First-principles data

[r²SCAN] AsBaCd2P (space group P4mm): volume of the conventional unit cell (5 atoms) = 150.5 Å³
[LDA] platinum gold bismuth telluride Pt2AuBi2Te2 (space group R3m): unit cell volume (hexagonal axes, Z = 3) = 502.3 Å³, volume per atom = 23.92 Å³
[vdW-DF] Mg2Al2Se3Te2 (space group P-3m1): volume of the conventional unit cell (Z = 1) = 255.0 Å³, volume per atom = 28.33 Å³
[r²SCAN] intermetallic YCoGa (space group Pnma): cell volume (Z = 4) = 218.3 Å³